First-principles data

Task: estimate the r2SCAN+rVV10 result for monolayer SiH stacked on monolayer Bi2Te3.
Answer: binding energy 8.33 meV/Å², spacing 2.85 Å and interface dipole -0.0370 eV